According to DFT-r2SCAN, FeNi5 (Cmmm) has a plasma frequency ω_p of 6.47 eV, an RMS Fermi velocity of 5.40 ×10⁵ m/s, an electrical resistivity times electron MFP of 8.27 ×10⁻¹⁶ Ω m², a lowest Drude plasma frequency of 6.40 eV, a max. plasma freq. of 6.61 eV and a ρλ product along the best axis of 7.24 ×10⁻¹⁶ Ω m².
According to DFT-r2SCAN, Hf4CuAlN2 (P-6m2) has a plasma frequency ω_p of 3.47 eV, an RMS Fermi velocity of 4.29 ×10⁵ m/s, an electrical resistivity times electron MFP of 19.9 ×10⁻¹⁶ Ω m², a lowest Drude plasma frequency of 2.02 eV, a max. plasma freq. of 4.00 eV and a ρλ product along the best axis of 14.9 ×10⁻¹⁶ Ω m².
At the DFT-r2SCAN level, Au3NiPd4 (I4/mmm) shows a plasma frequency ω_p of 5.22 eV, an RMS Fermi velocity of 5.23 ×10⁵ m/s, an electrical resistivity times electron MFP of 11.6 ×10⁻¹⁶ Ω m², a lowest Drude plasma frequency of 5.13 eV, a max. plasma freq. of 5.27 eV and a ρλ product along the best axis of 11.1 ×10⁻¹⁶ Ω m².
At the DFT-r2SCAN level, Pd8BiP2 (C2/m) shows a plasma frequency ω_p of 3.91 eV, an RMS Fermi velocity of 4.90 ×10⁵ m/s, an electrical resistivity times electron MFP of 16.4 ×10⁻¹⁶ Ω m², a lowest Drude plasma frequency of 3.27 eV, a max. plasma freq. of 4.25 eV and a ρλ product along the best axis of 14.4 ×10⁻¹⁶ Ω m².
According to DFT-r2SCAN, CoLaN (P4_2/mmc) has a plasma frequency ω_p of 2.37 eV, an RMS Fermi velocity of 3.75 ×10⁵ m/s, an electrical resistivity times electron MFP of 33.5 ×10⁻¹⁶ Ω m², a lowest Drude plasma frequency of 0.35 eV, a max. plasma freq. of 2.89 eV and a ρλ product along the best axis of 22.6 ×10⁻¹⁶ Ω m².
According to DFT-r2SCAN, Ag2Ca4Ga (R-3m) has a plasma frequency ω_p of 2.86 eV, an RMS Fermi velocity of 3.73 ×10⁵ m/s, an electrical resistivity times electron MFP of 25.3 ×10⁻¹⁶ Ω m², a lowest Drude plasma frequency of 2.80 eV, a max. plasma freq. of 2.98 eV and a ρλ product along the best axis of 22.6 ×10⁻¹⁶ Ω m².
According to DFT-r2SCAN, Ca3Au2Ga7 (R-3m) has a plasma frequency ω_p of 5.32 eV, an RMS Fermi velocity of 7.56 ×10⁵ m/s, an electrical resistivity times electron MFP of 14.1 ×10⁻¹⁶ Ω m², a lowest Drude plasma frequency of 4.29 eV, a max. plasma freq. of 5.77 eV and a ρλ product along the best axis of 12.1 ×10⁻¹⁶ Ω m².
According to DFT-r2SCAN, AsGe3Sc8Te4 (R-3m) has a plasma frequency ω_p of 2.69 eV, an RMS Fermi velocity of 5.66 ×10⁵ m/s, an electrical resistivity times electron MFP of 38.9 ×10⁻¹⁶ Ω m², a lowest Drude plasma frequency of 2.45 eV, a max. plasma freq. of 2.81 eV and a ρλ product along the best axis of 36.4 ×10⁻¹⁶ Ω m².
At the DFT-r2SCAN level, NiPPt (P2_1/m) shows a plasma frequency ω_p of 5.08 eV, an RMS Fermi velocity of 5.69 ×10⁵ m/s, an electrical resistivity times electron MFP of 11.2 ×10⁻¹⁶ Ω m², a lowest Drude plasma frequency of 4.37 eV, a max. plasma freq. of 5.87 eV and a ρλ product along the best axis of 8.82 ×10⁻¹⁶ Ω m².
At the DFT-r2SCAN level, NiPt2Te4 (C2/m) shows a plasma frequency ω_p of 3.75 eV, an RMS Fermi velocity of 5.24 ×10⁵ m/s, an electrical resistivity times electron MFP of 20.0 ×10⁻¹⁶ Ω m², a lowest Drude plasma frequency of 3.47 eV, a max. plasma freq. of 4.15 eV and a ρλ product along the best axis of 16.3 ×10⁻¹⁶ Ω m².
At the DFT-r2SCAN level, As2Co2Cs (I4/mmm) shows a plasma frequency ω_p of 3.02 eV, an RMS Fermi velocity of 4.68 ×10⁵ m/s, an electrical resistivity times electron MFP of 25.9 ×10⁻¹⁶ Ω m², a lowest Drude plasma frequency of 1.17 eV, a max. plasma freq. of 3.61 eV and a ρλ product along the best axis of 18.2 ×10⁻¹⁶ Ω m².
According to DFT-r2SCAN, Al12GeMg16 (Cm) has a plasma frequency ω_p of 3.67 eV, an RMS Fermi velocity of 5.43 ×10⁵ m/s, an electrical resistivity times electron MFP of 22.2 ×10⁻¹⁶ Ω m², a lowest Drude plasma frequency of 3.59 eV, a max. plasma freq. of 3.81 eV and a ρλ product along the best axis of 21.3 ×10⁻¹⁶ Ω m².